Simulation summary

With r2SCAN meta-GGA, we obtain for Li3Mg3Al2Si (space group P-62m) a formation energy of -0.10 eV per atom.